| Formula | Space group | Case | Method | Remark | Result |
|---|---|---|---|---|---|
| Ba2Au3In | Fmmm | - | r²SCAN | - | ρ × λ (worst axis) 27.5 ×10⁻¹⁶ Ω m² |
| NbAlRu | Pmma | - | GGA-PBEsol | - | mean density of states in a window of roughly ±0.4 eV centred on E_F 0.678 states/eV per atom; VRH shear modulus G 77.23 GPa; VRH Young's modulus 203.6 GPa; polycrystalline Poisson's ratio ν (Hill average) 0.318; polycrystalline longitudinal sound velocity 6.007 km s⁻¹; shear sound speed (polycrystalline) 3.104 km s⁻¹ |
| Lu6Zn4CdSi | Cmmm | - | GGA-PBEsol | - | V/N 20.5 A^3/atom |
| Yb2OsB6 | Pbam | - | r²SCAN | - | nearest-neighbour spacing d(B–B) 1.73 Å; closest Os–B contact distance 2.32 Å; closest Yb–B contact distance 2.55 Å |
| K4InBrCl4 | Cm | +2.4% (001) biaxial strain, out-of-plane dimension fixed | HSE | - | theoretical direct band gap 4.140 eV |
| Sc6BBi2 | Fm-3m | - | r²SCAN | - | L* value 76; CIELAB a* -2; CIELAB yellow-blue coordinate b* 9; C*_ab 9 |
| WNiB | Pnma | - | r²SCAN | - | bulk elastic modulus 336 GPa |
| Hf2TiS2Se4 | P3m1 | ε_biax = -3% in the (0001) plane | GGA-PBEsol | - | theoretical VBM–CBM gap 0.00 eV |
| LaHfBiO6 | P312 | - | SCAN | - | V/N 15.0 A^3/atom |
| Ti6Fe5Pt | Cmmm | - | r2SCAN + SOC | - | spin magnetization 0.18 T |
| α-SeO2 (100) with a tetragonal TeO2 (101) overlayer | - | - | r2SCAN+rVV10 with HSE06 band edges | - | valence band discontinuity ΔE_v (positive if higher in the film) 2.31 eV; conduction band discontinuity ΔE_c (positive if higher in the film) 1.42 eV |
| Zr2CrPd9 | P4/mmm | - | r²SCAN | - | logarithmic volume derivative of the magnetic moment 0.55; bulk modulus (K) 174 GPa |
| AgAu2Sn4 | C2/m | - | r²SCAN | - | stiffness matrix element C46 13.7 GPa |
| Bi3SbNb4O16 | P1 | - | r²SCAN | - | static k value 38.0 |
| IrCo2NiAl4 | R-3m | Ge substituting for Al (next to 6 Al, 4 Co, 3 Ir and 1 Ni), 1 in 16 | SOGGA | doubtful: it includes the strain energy of another functional's geometry | substitution energy 0.92 eV |
| LiNpBr5 | C2/c | - | r2SCAN+rVV10 | - | E_hull 60 meV/atom; atomization energy per atom 3.59 eV/atom; theoretical density 4.53 g/cm³; formation energy with SOC -1.596 eV/atom |
| B5PAs3Sb | R3m | ε_biax = +1% in the (0001) plane | MACE-MPA-0 (machine-learned potential) | - | energy relative to the unstrained structure 2.543 meV/atom; half-trace of the in-plane stress tensor (compression negative) 2.858 GPa |
| NiPd2Cu2 | C2/m | - | r²SCAN | - | Ni 3d PDOS at E_F (states/eV/Ni atom) 1.19; Pd 4d PDOS at E_F (states/eV/Pd atom) 0.40; Cu 3d PDOS at E_F (states/eV/Cu atom) 0.16 |
| MnNb4Te8 | P63/mmc | - | r2SCAN+rVV10 | - | theoretical VBM–CBM gap 0.00 eV |
| AuAlS2 | I-42d | - | r2SCAN+D3(BJ) | - | m_e* 0.20 m_0 |
| Cd3BeO4 | Pmn2_1 | at a temperature of 600 K | r²SCAN | - | median mean free path of heat-carrying phonons 13 nm; median v_g of heat-carrying phonons 1.9 km s⁻¹; median phonon lifetime (heat-carrying modes) 6.1 ps |
| MgAu2Ge | P2_1/m | - | r²SCAN | - | bandgap calculated with spin–orbit coupling (SOC) 0.00 eV |
| film of Ni3Sn4 on Si (110) | - | - | r2SCAN with HSE06 band edges | this method failed its lab check | n-type barrier height 0.55 eV; p-type barrier height 0.56 eV |
| carbon dioxide | P4_2/mnm | pressure: 2 GPa | MGGAC | doubtful | directionally averaged hole effective mass (harmonic mean) 2.671 m_0 |
| MoAs2 | C2/m | - | r²SCAN | - | imaginary part of the interband dielectric function at 3 eV 20; imaginary part of the interband dielectric function at 5 eV 19 |
| Rb4CuAu3O8 | Cm | - | GGA-PBEsol | - | V/N 21.1 A^3/atom |
| Sc4RhPd5 | C2/m | - | r²SCAN | - | volume-specific absorption cross-section σ_abs/V of a small sphere in H₂O (400–700 nm) 18 μm²/μm³; volume-specific absorption cross-section σ_abs/V of a small sphere in H₂O (700–1350 nm) 6.2 μm²/μm³ |
| Si2Se | Cmcm | - | r2SCAN + SOC | The undoped crystal's own electrons and holes change the coefficient by 10 μV/K or more up to 10¹⁹ per cm³ at 300 K, up to 10²⁰ at 600 K and up to 10²⁰ at 900 K, and the second set's often at heavier doping and lower temperature too. Those values, of which some even have their sign reversed, hang on the gap, and on giving electrons and holes the same relaxation time. r2SCAN usually makes a gap too narrow. HSE06 gives these bands a gap of 0.50 eV | thermoelectric power of the undoped crystal parallel to the a axis at 300 K -32 μV K⁻¹; thermoelectric power of the undoped crystal parallel to the a axis at 600 K -31 μV K⁻¹; thermoelectric power of the undoped crystal parallel to the a axis at 900 K -33 μV K⁻¹; undoped thermopower at 300 K with ∇T along b 294 μV K⁻¹; undoped thermopower at 600 K with ∇T along b 256 μV K⁻¹; undoped thermopower at 900 K with ∇T along b 234 μV K⁻¹ |
| PdAuZn | Cm | - | r²SCAN | - | spectral reflectance R(λ) at 450 nm 52 %; spectral reflectance R(λ) at 550 nm 58 %; spectral reflectance R(λ) at 633 nm 62 %; spectral reflectance R(λ) at 650 nm 62 % |
| pseudowollastonite-type strontium germanate | C2/c | - | r2SCAN+U ΔSCF, scaled to measurement | - | est. first 4f-to-5d transition energy of Ce(III) in absorption 3.71 eV |
| Ti4SnSe6Te4 | P3m1 | - | r2SCAN+rVV10 | - | mean density of states in a window of roughly ±0.4 eV centred on E_F 0.427 states/eV per atom |
| GaAl3P4 | P-43m | - | r²SCAN | - | peak electromechanical coupling k² of the shear thickness mode 0.0 %; maximum clamped-film piezoelectric constant e_31,f 0.03 C/m²; maximum harvesting FOM (e_31,f)²/(ε_0ε_r) 0 GPa |